DFT results

| Formula | Symmetry | Case | Theory | Remark | Result |
|---|---|---|---|---|---|
| gray As | R$\bar{3}$m | substitutional silicon, 1/54 substitution | r²SCAN+D3(BJ) | - | computed E$_{gap}$ (HOMO-LUMO) 0.000 eV |
| Al2MnWO8 | Cmmm | neutral Mn-on-Al antisite, 48-atom cell | HSE06 | - | computed E$_{gap}$ (HOMO-LUMO) 1.171 eV; total magnetization of the cell 16 μB; largest single-site spin moment (m$_{max}$) 3.666 μB |
| SC16 GaAs | Pa-3 | In substituting for Ga, 1 in 16 | HSE06 | - | computed E$_{gap}$ (HOMO-LUMO) 0.048 eV |
| AlB$_3$P$_3$As | Pm | neutral vacancy on the arsenic sublattice, 32 atoms per supercell | HSE06 | - | computed E$_{gap}$ (HOMO-LUMO) 0.000 eV; total magnetization of the cell 1 μB; largest single-site spin moment (m$_{max}$) 0.266 μB |
| Al$_4$GaIn$_3$Sb$_8$ | Pm | neutral antimony-on-indium antisite defect (site 2 of 3), 32 atoms per supercell | HSE06 | - | computed E$_{gap}$ (HOMO-LUMO) 0.000 eV |
| Ru2As3P | Pm | Pb substituting for P, 1 in 4 | HSE06 | - | computed E$_{gap}$ (HOMO-LUMO) 0.000 eV |
| Ni$_5$O$_8$ | C2/m | neutral vacancy on the nickel sublattice (site 3 of 3), 26 atoms per supercell | r²SCAN+rVV10 | not the ground state | computed E$_{gap}$ (HOMO-LUMO) 0.000 eV |
| CoSrAsO$_6$ | P312 | neutral interstitial fluorine atom, 27 atoms per supercell | PBEsol | - | computed E$_{gap}$ (HOMO-LUMO) 0.000 eV |